Calculated properties

[r2SCAN+D4] Ag3TlBi2O6 (C2/m): conventional cell volume = 419.4 Å³, number of atoms in the cell = 24
[DFT-PBE] K2CuF4 (C2/m): unit cell volume = 222.2 Å³, number of formula units Z = 2
[GFN1-xTB (tight binding)] TaAg8 (I4/mmm, #139): cell volume (18 atoms) = 325.8 Å³
[DFT-PBEsol] Pb2Sn2Te3S (P4/mmm): unit cell volume = 244.9 Å³, number of atoms in the cell = 8
[rigid-ion Morse (force field)] anatase-type SnO2: unit cell volume (Z = 4) = 158.7 Å³
[r2SCAN+D3(BJ)] SrCaSb4O8 (Cm, #8): unit cell volume = 479.7 Å³, number of formula units Z = 2
[r2SCAN+U+rVV10] Mn3Cl7F (Cm, #8): conventional cell volume = 478.3 Å³, number of formula units Z = 2
[r2SCAN+rVV10] HfSSe (P-3m1, #164): unit cell volume (Z = 2) = 142.2 Å³
[DFT-PBEsol] YHfSn (P4/nmm, #129): unit cell volume = 149.6 Å³, number of atoms in the cell = 6
[r2SCAN+rVV10] Sc7Rh2Se2 (Imm2, #44): unit cell volume (22 atoms) = 440.9 Å³
[DFT-r2SCAN] BaAu4In4 (I422, #97): volume of the unit cell = 477.4 Å³, number of atoms in the cell = 18, volume per atom = 26.52 Å³
[DFT-PBEsol] Si3GeC2 (Cc): volume of the unit cell = 316.7 Å³, number of formula units Z = 4